Computed values

PBEsol+DMFT gives NbTa₃C₅ (space group Cm) a γ of 7.686 mJ/(mol K²).
PBEsol+DMFT gives IrPd2 (space group Pnma) a γ of 10.308 mJ/(mol K²).
PBEsol+DMFT gives the (110) face of VO₂(R) (VO2) (6.4 Å film) a γ of 26.739 mJ/(mol K²).
PBEsol+DMFT gives AuPd₂V (space group Fmmm) a γ of 33.552 mJ/(mol K²).
PBEsol+DMFT gives RhPtNiGa (space group F-43m) a γ of 28.496 mJ/(mol K²).
PBEsol+DMFT predicts that HfCo2B2 (space group I4/mmm) has a γ of 4.620 mJ/(mol K²).
PBEsol+DMFT gives Mo3VSe4Te4 (space group Pm) (-3% uniaxial strain along [010]) a γ of 14.69 mJ/(mol K²).
PBEsol+DMFT predicts that Ni₅AgCo₂ (space group P2) (+1.5% biaxial strain in the (001) plane, other dimensions held) has a γ of 240.00 mJ/(mol K²).